Calculated properties

r2SCAN meta-GGA predicts that CsVN2 (Fd-3m) has a mean electron effective mass of 0.26 electron masses.
r2SCAN with HSE06 band edges gives a missing arsenic atom (v_As) in As2BaO8Zn2 (P21/c, #14) (crystallographic site 4e at (0.06, 0.09, 0.74), synthesis conditions most favoring the defect) a formation energy with Fermi level at valence band top (charge -3) of 16.51 eV, a formation energy with Fermi level at valence band top (charge -4) of 22.13 eV and a formation energy with Fermi level at valence band top (charge -5) of 27.27 eV.
BEEF-vdW gives a freestanding sheet of BrPoSc (Pmmn, #59) (1 layer thick) a cleavage energy of 0.17 J/m².
r2SCAN+rVV10 predicts that Ag2HgS2Se2Sn (C2, #5) has an electron density of states mass of 0.073 m_e, an effective density of conduction states at 300 K of 5e+17 per cm³, a distance to the next conduction band of 2.32 eV, a hole mass of 0.89 m_e, a hole density of states mass of 1.7 m_e and an effective density of valence states at 300 K of 5.7e+19 per cm³.
r2SCAN with HSE06 band edges gives Be3Cu on amorphous HfO2 (remark: a learned potential made the glass; doubtful) a hole barrier of 4.276 eV.
r2SCAN meta-GGA predicts that LiLa2RuO6 (P21/c) has a mean spins with what they induce (Ru) of 3 μB.
r2SCAN meta-GGA gives Ba3SrF8 (I4/mmm) (at 300 K) a median free path (heat carriers) of 57 nm, a median speed (heat carriers) of 2.3 km/s and a median lifetime (heat carriers) of 16 ps.
r2SCAN+rVV10 predicts that BaHgPbSr (F-43m, #216) (remark: doubtful: it includes the strain energy of another functional's geometry) has a formation energy of -0.72 eV per atom.
r2SCAN meta-GGA predicts that LaPt3 (R-3m, #166) has a states at the Fermi level of 0.80 per eV per atom.
r2SCAN+rVV10 gives a LiGa(100)/YPtSb(100) junction (remark: this method failed a lab check: work of separation) a work of separation of 1.62 J/m².
r2SCAN+D3(BJ) gives GeHf2Sb2Si (P-4m2, #115) a volume of 19.9 Å³ per atom.
GGA-PBEsol gives Ni2Sb2Sr (I4/mmm, #139) a density of states within about 0.2 eV of the Fermi level of 0.490 states/eV per atom.
HSE06 hybrid DFT predicts that GePt2SiSr (I4mm, #107) has a bulk modulus of 95 GPa.
vdW-DF2 gives ClKO2 (Cmcm, #63) a bulk modulus of 24 GPa.
r2SCAN+rVV10 predicts that Bi2CoLa4 (I4/mmm, #139) has a bulk modulus of 56 GPa.
r2SCAN meta-GGA gives Al2BaMgSn (Imm2, #44) a mean Bader charge (Ba) of 1.20 e, a mean Bader charge (Mg) of 1.42 e, a mean Bader charge (Al) of -0.35 e and a mean Bader charge (Sn) of -1.90 e.